[r²SCAN+rVV10] HgTeO3 (mercuric tellurite) (space group P21): unit-cell volume (30 atoms) = 474.9 Å³, volume per atom = 15.83 Å³
[EAM (force field)] Ag5Al (space group P4/mmm): cell volume (Z = 1) = 101.7 Å³, volume per atom = 16.95 Å³
[r²SCAN] ZrNb4 (space group R-3m): unit-cell volume (hexagonal axes, Z = 3) = 283.2 Å³
[PET-MAD-S 1.6 (machine-learned potential)] ZrPtGe (space group P4/nmm): volume of the conventional unit cell (Z = 2) = 126.2 Å³
[rSCAN] BaWF6 (space group Fm-3m): cell volume V (Z = 4) = 753.9 Å³
[r²SCAN] Pd2Ni2GeSi (space group P4mm): unit-cell volume = 78.20 Å³, number of formula units Z = 1
[r²SCAN] Pt5InAs (space group P4/mmm): unit cell volume (Z = 1) = 114.9 Å³, volume per atom = 16.41 Å³
[EAM (force field)] Fe12Co3Ni (space group Pm-3m): cell volume (Z = 1) = 185.4 Å³
[r²SCAN] Li2SiN2 (space group I-42d): conventional cell volume = 184.0 Å³, number of atoms in the cell = 20
[PBEsol] NbC (columbium carbide) (space group P-6m2): volume of the unit cell (Z = 1) = 22.60 Å³, volume per atom = 11.30 Å³
[r²SCAN] PbHfTiSnO6 (space group R3m): unit cell volume (hexagonal axes, 30 atoms) = 403.8 Å³
[r²SCAN+rVV10] BaNbBi (space group I4/mmm): unit cell volume (12 atoms) = 415.6 Å³, volume per atom = 34.63 Å³